Calculated properties

r²SCAN predicts that PtSnTe (No. 198) has a B_0 of 107 GPa.
G₀W₀@r²SCAN (with r²SCAN's spin-orbit coupling added) gives Mg₃Se₂S (No. 9) a computed lowest direct energy gap at the G0W0 level including spin–orbit interaction of 4.75 eV and a computed G₀W₀+SOC gap difference E_g(direct) − E_g(fundamental) of 0.00 eV.
r²SCAN predicts that the (101̄4) surface plane of ScGa(BO₃)₂ (No. 148) (terminated by O over O and ScGaB₂O₂, from the bulk band edges) has a surface electron affinity (EA) of 2.86 eV.
r²SCAN predicts that Mg₂CoRhAs₂ (No. 72) has an average Bader charge of Mg of 1.62 e, an average Bader charge of Co of -0.07 e, an average Bader charge of Rh of -0.81 e and an average Bader charge of As of -1.18 e.
r²SCAN predicts that the (112̄1) surface plane of Zr₃Co₂CuAl₃ (No. 189) (terminated by CuAl over Zr) has an E_vac − E_F of 4.38 eV.
GGA-PBEsol predicts that TaRuCu₄ (No. 216) (remark: without LO-TO splitting) has a highest optical phonon frequency at Γ of 405 1/cm.
r²SCAN+rVV10 gives amorphous Si₂₉.₁Zn₆.₄O₆₄.₅ (remark: a learned potential made the glass) a dens. of 2.58 g/cm3.
r²SCAN gives the (110) surface plane of TiTaN (No. 62) (terminated by Ta over TiN) an outward displacement of the outermost Ta atoms relative to the slab centre of -0.10 angstrom.
r²SCAN predicts that Rh2PdPt3 (P4/mmm) has a volume of 14.8 Å^3/atom.
r²SCAN predicts that Ag₂Sc₂ZrS₆ (No. 162) (300 K) has a median speed of the phonons responsible for heat conduction along the hardest heat-flow direction of 2.2 km/s and a median phonon lifetime (heat-carrying modes, minimum-κ direction) of 1.1 ps.
r²SCAN+U predicts that TiBO3 (C2/c) has an electron density-of-states effective mass of 4.5 m0, an electron effective density of states (Nc) at room temperature of 2.4e+20 cm⁻³, an energy difference from the first conduction band to the next with the same spin of 0.06 eV, an energy distance to the bottom of the conduction band of opposite spin of 0.52 eV, an effective hole mass of 4.5 m0 and a m_dh* of 4.3 m0.
r²SCAN+U with spin–orbit coupling gives negative charge carriers (e⁻) in MgNiF₆ (No. 148) (remark: The electrons are so heavy that they may hop rather than move in bands, which the calculation assumes) a Seebeck coefficient α for a doping density of 1e+18/cm³ at 900 K of -895 μV K⁻¹, a Seebeck coefficient α for a doping density of 1e+19/cm³ at 900 K of -696 μV K⁻¹, a Seebeck coefficient α for a doping density of 1e+20/cm³ at 900 K of -498 μV K⁻¹ and a Seebeck coefficient α for a doping density of 1e+21/cm³ at 900 K of -298 μV K⁻¹.
r²SCAN gives Ra₂PbO₄ (No. 139) a Pb 6s PDOS per atom integrated over occupied states of 0.9, a Pb 6s-band center vs. VBM (occupied states) of -6.61 eV, a Pb 6p PDOS per atom integrated over occupied states of 0.9, a Pb 6p-band center vs. VBM (occupied states) of -2.99 eV, an O 2p PDOS per atom integrated over occupied states of 5.2 and an O 2p-band center vs. VBM (occupied states) of -1.22 eV.
PBE0 gives a nearest-neighbor N_O–N_O pair in rutile SnO₂ a pair binding energy for N_O[0] + N_O[+3] ⇌ (N_O–N_O)[+3] (positive if bound) of 3.44 eV, a pair binding energy for N_O[0] + N_O[+2] ⇌ (N_O–N_O)[+2] (positive if bound) of 2.57 eV, a pair binding energy for N_O[0] + N_O[0] ⇌ (N_O–N_O)[0] (positive if bound) of -0.01 eV, a pair binding energy for N_O[−1] + N_O[0] ⇌ (N_O–N_O)[−1] (positive if bound) of 0.07 eV and a pair binding energy for N_O[−1] + N_O[−1] ⇌ (N_O–N_O)[−2] (positive if bound) of -0.25 eV.
r²SCAN predicts that NaSrFe₄As₄ (No. 65) has a maximum ρλ over the transport axes of 79.2 ×10⁻¹⁶ Ω m².
r²SCAN predicts that AuPAs (No. 156) (remark: doubtful) has an average electron speed at the Fermi level of 10.55 10⁵ m/s.
HSE gives Ag₂CdSnTeS₂Se (No. 8) (under uniaxial strain of +2.4% in the [010] direction, other dimensions fixed) a ⟨d_NN⟩ of 2.556 angstrom, a minimum first-shell coordination distance d_min of S of 2.451 angstrom and a longest S–neighbour distance in the first coordination sphere of 2.646 angstrom.
r²SCAN predicts that LaZn₂InAl (No. 119) has a lanthanum 5d density of states at the Fermi energy per eV per lanthanum atom of 0.62, a lanthanum 4f density of states at the Fermi energy per eV per lanthanum atom of 0.073, a zinc 3d density of states at the Fermi energy per eV per zinc atom of 0.009, an indium 5s density of states at the Fermi energy per eV per indium atom of 0.022, an indium 5p density of states at the Fermi energy per eV per indium atom of 0.22 and an aluminum 3p density of states at the Fermi energy per eV per aluminum atom of 0.22.
r²SCAN+rVV10 shifted to the HSE06 gap gives C₄H₈N₂O₃ (No. 14) a threshold energy for direct absorption of 1 per micrometer of 6.11 eV, a computed onset energy in excess of the band gap E_g of 0.07 eV, a threshold energy for direct absorption of 10 per micrometer of 6.41 eV, a direct absorption coefficient at 589 nm of 0.00 per μm and a maximum theoretical PV efficiency for a 0.5-micrometer-thick absorber (direct absorption only) of 0.0 %.
r²SCAN predicts that CaPtGeSi₂ (No. 107) has a wavelength of the dip in reflectivity of 500 nm and a R at the reflectance dip of 46 %.
r²SCAN predicts that Pd₃Pt₂Au₄ (No. 12) has a plasma energy ħω_p of 5.26 eV, a Fermi-surface rms average of v_F of 4.96 ×10⁵ m/s, a bulk resistivity × electron mean free path of 10.6 ×10⁻¹⁶ Ω m², a ħω_p,min of 4.55 eV, a maximum Drude plasma frequency of 5.74 eV and a ρλ product along the best axis of 7.91 ×10⁻¹⁶ Ω m².
r²SCAN and r²SCAN+rVV10 gives WO2Cl2 (Pmc21) a highest polar longitudinal optical phonon frequency of 1002 1/cm.
r²SCAN predicts that Y₄Si₁₂O₅ (No. 164) (temperature: 300) has an isotropic average of the lattice thermal conductivity tensor at room temperature without isotopic disorder (phonon Boltzmann equation, r2SCAN meta-GGA) of 7.57 W/m-K, a four-phonon scattering fraction for heat-carrying modes at room temperature from the Boltzmann transport equation with r2SCAN of 14.7 % and a phonon mean free path at 50% cumulative lattice thermal conductivity at room temperature (BTE, r2SCAN) of 17.5 nm.
r²SCAN+rVV10 predicts that the 189Os Mössbauer spectrum of OsO4 (I-42m) has an Os Mössbauer isomer shift with respect to the ¹⁸⁹Ir source of -3.62 mm/s.
revTPSS gives Sc₄CoAl (No. 216) a computed energy band gap of 0.00 eV.
BEEF-vdW, with its ensemble's spread gives B20 MnSi (No. 198) a formation energy from the elements of -0.45 eV/atom. Measurements on it find a formation enthalpy of -60.7 kJ/mol (298 K).
r²SCAN gives HfPt2Cu (I4/mmm) a Hf quadrupolar asymmetry parameter η_Q of 0.00, a main component V_zz of the EFG tensor at Cu of -3.90 ×10²¹ V/m² and a Cu quadrupolar asymmetry parameter η_Q of 0.00.
r²SCAN with spin–orbit coupling gives holes in BaCl2·2H2O (P21/c) (remark: The holes are so heavy that they may hop rather than move in bands, which the calculation assumes) a Seebeck coefficient α for a doping density of 1e+18/cm³ at room temperature of 673 μV K⁻¹, a Seebeck coefficient α for a doping density of 1e+19/cm³ at room temperature of 476 μV K⁻¹, a Seebeck coefficient α for a doping density of 1e+20/cm³ at room temperature of 283 μV K⁻¹ and a Seebeck coefficient α for a doping density of 1e+21/cm³ at room temperature of 117 μV K⁻¹.
HSE06+D3(BJ) predicts that TeSePtS6 (Cm) has a hole effective mass m_h* harmonically averaged over directions of 0.776 m0 and a maximum zone-centre phonon frequency ω_max of the modelled cell of 367.3 1/cm.
r²SCAN predicts that Cs₂NaAu₃F₁₂ (No. 148) has an in-plane (ab) electron effective mass of 30 m0 and a conduction-band effective mass along c of 34 m0.
r²SCAN+D3(BJ) gives Cu2CaCl4 (P-42m) an electron effective mass m* of 0.39 m0.
HSE06+D3(BJ) gives ZrTi₂SnS₈ (No. 10) a computed width of the largest electronic gap close to E_F of 0.726 eV and a computed HOMO-LUMO gap of 0.726 eV.